DFT results

PET-OMat-S (machine-learned potential) gives Cu4Ni3Mo (P-4m2, No. 115) an atomic volume of 11.9 Å³ per atom.